Calculations on ZnPd3Y3 (No. 63) with r2SCAN yield a volume of the conventional unit cell (Z = 4) of 598.1 Å³.
Calculations on Fe2W3MnB4 (No. 38) with PBEsol yield a volume of the conventional unit cell (Z = 2) of 197.6 Å³.
Calculations on Pb2SnGeTe4 (Cm) with r2SCAN+rVV10 yield a volume of the conventional unit cell of 510.1 Å³ and a number of atoms in the cell of 16.
With PET-OMAD-S (machine-learned potential), we obtain for Os4LaAs12 (No. 204) a volume of the conventional unit cell of 623.1 Å³ and a number of formula units Z of 2.